Calculated properties

Compound & Space group & Functional & Remark & Result \\
\hline
V$_3$Al$_2$C$_2$N$_3$ & No. 160 & MACE-MPA-0 (machine-learned potential) & - & cell volume (hexagonal axes) 265.2 Å³; number of formula units Z 3 \\
LaYTa$_2$S$_8$ & No. 8 & PBE & - & cell volume (24 atoms) 573.8 Å³; volume per atom 23.91 Å³ \\
Gd$_3$As$_2$Bi & No. 164 & MACE-MPA-0 (machine-learned potential) & - & unit-cell volume 166.3 Å³; number of atoms in the cell 6; volume per atom 27.71 Å³ \\
CaZnGe & No. 216 & PBEsol & - & volume of the conventional unit cell 253.3 Å³; number of formula units Z 4 \\
Pb2HfTiO6 & Imm2 & PBEsol & - & volume of the unit cell (20 atoms) 262.2 Å³ \\
Ba$_4$Ag$_2$O & No. 11 & SevenNet-0 (machine-learned potential) & - & volume of the conventional unit cell 604.2 Å³; number of formula units Z 2 \\
GeSiO$_4$ & No. 113 & r2SCAN & - & unit cell volume (12 atoms) 102.6 Å³ \\
TlInSiF$_6$ & No. 225 & r2SCAN+rVV10 & - & unit cell volume 4640 Å³; number of atoms in the cell 288 \\
Sc$_4$As$_3$P & No. 221 & PBEsol & - & unit cell volume (8 atoms) 155.2 Å³ \\
LaYCrO$_6$ & No. 5 & r2SCAN & - & volume of the unit cell (Z = 4) 479.9 Å³ \\
In$_4$Se$_3$ & No. 58 & PET-OMat-S+D3(BJ) (machine-learned potential) & - & unit cell volume (Z = 4) 769.6 Å³ \\
triclinic FeVO$_4$ & No. 2 & r2SCAN+U & - & conventional cell volume (Z = 6) 468.0 Å³ \\
MnFeCr$_4$O$_8$ & No. 44 & PBE+U & - & volume of the unit cell (28 atoms) 313.9 Å³; volume per atom 11.21 Å³ \\
In$_3$AlNAs$_3$ & No. 8 & r2SCAN & - & cell volume (16 atoms) 367.2 Å³ \\
Ca$_3$Ga$_3$As$_4$ & No. 12 & r2SCAN & - & volume of the conventional unit cell (40 atoms) 943.6 Å³ \\
AgAl & No. 194 & EAM (force field) & doubtful: it relaxed to a cell whose proportions differ from the given one's by over 8% & cell volume 67.23 Å³; number of formula units Z 2 \\
C$_2$BiO$_3$ & No. 12 & r2SCAN+D3(BJ) & - & conventional cell volume (24 atoms) 329.8 Å³ \\
Y$_2$GaSi & No. 38 & r2SCAN & - & unit-cell volume 182.2 Å³; number of formula units Z 2 \\
AlZr$_4$N$_3$ & No. 194 & r2SCAN & - & conventional cell volume 227.5 Å³; number of atoms in the cell 16 \\
anatase-type ZrO$_2$ & No. 141 & r2SCAN0 & - & cell volume V (12 atoms) 169.8 Å³ \\
Cd$_5$Se$_4$Te & No. 87 & r2SCAN & - & unit-cell volume 480.6 Å³; number of formula units Z 2 \\
ZnInTe & No. 115 & r2SCAN+rVV10 & - & unit cell volume (Z = 5) 417.0 Å³ \\
double perovskite Sr$_2$AlSbO$_6$ & - & r2SCAN+rVV10 & - & conventional cell volume 465.6 Å³; number of formula units Z 4 \\
KFe2AsS2 & Cmcm & r2SCAN & - & conventional cell volume 565.9 Å³; number of atoms in the cell 24 \\
Ni2PdPt & Pmmm & r2SCAN & - & volume of the unit cell (4 atoms) 52.04 Å³; volume per atom 13.01 Å³ \\
Ni2RhAl5 & Imm2 & SevenNet-l3i5 (machine-learned potential) & - & unit-cell volume (Z = 2) 214.9 Å³ \\
Hf3Ti & P4/mmm & MACE-MPA-0 (machine-learned potential) & - & unit cell volume 83.85 Å³; number of formula units Z 1 \\
YNi$_4$Sn$_6$ & No. 121 & r2SCAN & - & volume of the conventional unit cell (22 atoms) 427.2 Å³; volume per atom 19.42 Å³ \\
NaGdO$_2$ & No. 141 & PET-OMat-S (machine-learned potential) & - & cell volume (Z = 4) 232.2 Å³; volume per atom 14.51 Å³ \\
Al$_5$P$_3$As$_2$ & No. 119 & PBE & - & unit cell volume 437.8 Å³; number of atoms in the cell 20 \\
rock-salt TiC & No. 225 & GFN1-xTB (tight binding) & - & unit cell volume 78.38 Å³; number of atoms in the cell 8 \\
Sn$_2$GeC$_2$ & No. 44 & PBEsol & doubtful: the cells may differ in a second way, such as a distortion that only some of them made, so their differences needn't come from the stated change & cell volume V 360.6 Å³; number of atoms in the cell 20 \\